DFT results

Calculations on URu2Si2 (space group I4/mmm) with HSEsol yield an enthalpy of formation of -1.02 eV per atom.
With r2SCAN, we obtain for LaMgN3 (space group P-1) a colour parameter L* of 48, a redness (a*) of 2, a b* coordinate in CIELAB colour space of -12 and a CIELAB chroma C* of 12.
With r2SCAN, we obtain for Sr2Nb5O9 (space group P4/mmm) a bare plasma frequency ωpl of 3.09 eV, an rms electron group velocity at EF of 5.72 ×10⁵ m/s, a ρλ of 29.9 ×10⁻¹⁶ Ω m², a smallest intraband plasma frequency of 1.33 eV, a maximum Drude plasma frequency of 3.66 eV and a ρ0λ along the best axis of 21.4 ×10⁻¹⁶ Ω m².
With r2SCAN+rVV10 with HSE06 band edges, we obtain for Al on Ti's site in Ba3TiS5 (space group I4/mcm) (in the growth that favours it most) (remark: further charges may be stable) a formation energy (charge +1, Fermi level at VBM) of 1.30 eV, a formation energy (charge 0, Fermi level at VBM) of 0.55 eV and a formation energy (charge -1, Fermi level at VBM) of 0.78 eV.